Calculated properties

Task: estimate the the study of a defect (r2SCAN, against HSE06's band edges) result for interstitial F in ordered Ga0.5Al1.5O3 (P2_1).
Answer: defect's formation energy in mid-gap, under the growth that favours it 5.09 eV and mid-gap cost of interstitial F from its element 2.13 eV